Calculations on AgCrF6Zn [P-31c] (300 K) with r²SCAN+U yield a grain-interior phonon thermal conductivity parallel to a at 100 nm grain size of 1.8 W m⁻¹ K⁻¹, a lattice thermal conductivity κ_L of an individual 100 nm crystallite along the b axis of 1.8 W m⁻¹ K⁻¹ and a κ_L along c in a single 100 nm grain of 0.87 W m⁻¹ K⁻¹.